DFT results

orthorhombic MgZrCu3 (Cmcm) by r²SCAN -> imaginary part of the interband dielectric function at 3 eV 9.6, imaginary part of the interband dielectric function at 5 eV 5.7
monoclinic Cu2Ag3 (C2/m) by r²SCAN -> imaginary part of the interband dielectric function at 3 eV 4.2, imaginary part of the interband dielectric function at 5 eV 4.1
orthorhombic SrMg2Rh (Cmcm) by r²SCAN -> imaginary part of the interband dielectric function at 0.5 eV 67, imaginary part of the interband dielectric function at 0.75 eV 43, imaginary part of the interband dielectric function at 1 eV 26, imaginary part of the interband dielectric function at 1.25 eV 18, imaginary part of the interband dielectric function at 1.5 eV 17, imaginary part of the interband dielectric function at 2 eV 14
orthorhombic LaIrPtAl5 (Imm2) by r²SCAN -> imaginary part of the interband dielectric function at 0.5 eV 36, imaginary part of the interband dielectric function at 0.75 eV 35, imaginary part of the interband dielectric function at 1 eV 34, imaginary part of the interband dielectric function at 1.25 eV 28, imaginary part of the interband dielectric function at 1.5 eV 24, imaginary part of the interband dielectric function at 2 eV 18
tetragonal Ru2Ir3Zn (P4/mmm) by r²SCAN -> imaginary part of the interband dielectric function at 3 eV 22, imaginary part of the interband dielectric function at 5 eV 6.6
Ru2HfIn (P4/mmm) by r²SCAN -> imaginary part of the interband dielectric function at 3 eV 17, imaginary part of the interband dielectric function at 5 eV 11
orthorhombic Ca2Pt3Si5 (Ibam) by r²SCAN -> imaginary part of the interband dielectric function at 3 eV 11, imaginary part of the interband dielectric function at 5 eV 8.2
TiMo3Ga2C2 (P3m1) by r²SCAN -> imaginary part of the interband dielectric function at 0.5 eV 39, imaginary part of the interband dielectric function at 0.75 eV 34, imaginary part of the interband dielectric function at 1 eV 36, imaginary part of the interband dielectric function at 1.25 eV 26, imaginary part of the interband dielectric function at 1.5 eV 25, imaginary part of the interband dielectric function at 2 eV 17